According to r2SCAN, Ni4 Zn1 Zr1 (space group F-43m) has an imaginary part of the interband dielectric function averaged over 800–2500 nm of 62.0, a mean absorption cross section per unit volume of a small sphere in water at wavelengths from 700 to 1350 nm of 3.7 μm² per μm³ and a mean absorption cross section per unit volume of a small sphere in water at wavelengths from 400 to 700 nm of 15.7 μm² per μm³. At the r2SCAN level, As2 Nd1 Pd4 (space group P42/mnm) shows an imaginary part of the interband dielectric function averaged over 800–2500 nm of 36.7, a mean absorption cross section per unit volume of a small sphere in water at wavelengths from 700 to 1350 nm of 5.6 μm² per μm³ and a mean absorption cross section per unit volume of a small sphere in water at wavelengths from 400 to 700 nm of 21.9 μm² per μm³.